compound, symmetry, method, E_above_hull [meV/atom], E_coh per atom [eV atom⁻¹], electronic DOS g(E_F) [per eV per atom], bare Sommerfeld coefficient [mJ/(mol K²)], mass per unit volume [g/cm^3], heat of formation with spin-orbit effects included [eV atom⁻¹]
Ni2AcLaSb2, P-3m1, r2SCAN, 78, 4.58, 0.33, 4.68, 8.13, -0.939
CrCuTl2S4, Fddd, r2SCAN, 57, 3.46, 0.27, 5.04, 5.59, -0.498